DFT results

At the r2SCAN level, Hf$_{5}$Ga$_{3}$ in contact with 3C-SiC(110) shows an interface energy E$_{int}$ of 1.81 J/m².
According to r2SCAN, Ca in contact with Ga$_{2}$AsP(110) has an interface energy E$_{int}$ of -3.05 J/m².
At the r2SCAN level, Ti3Ga on ZnTe(001) shows an interface energy E$_{int}$ of 0.42 J/m².
According to r2SCAN, YB$_{2}$ in contact with AlGaN$_{2}$(10$\bar{1}$0) has an interface energy E$_{int}$ of 1.08 J/m².
According to r2SCAN, LaGe in contact with InAs(001) has an interface energy E$_{int}$ of -0.58 J/m².
At the r2SCAN level, Ti$_{4}$P$_{3}$ in contact with ZnSe(110) shows an interface energy E$_{int}$ of 0.62 J/m².
According to r2SCAN, Mo$_{3}$Si in contact with Si(001), with segregated Se has an interface energy E$_{int}$ of 1.33 J/m².
According to r2SCAN, YTe on ZnO(0001) has an interface energy E$_{int}$ of -2.90 J/m².
At the r2SCAN level, HfMo$_{2}$ in contact with diamond(001) shows an interface energy E$_{int}$ of 3.51 J/m².
According to r2SCAN, HfNi$_{2}$Ga in contact with In$_{2}$AsP(110) has an interface energy E$_{int}$ of 0.42 J/m².
According to r2SCAN, NiSi in contact with InGaP$_{2}$(001) has an interface energy E$_{int}$ of 1.10 J/m².
According to r2SCAN, Ru2Si on Si(111), with segregated Au has an interface energy E$_{int}$ of 0.21 J/m².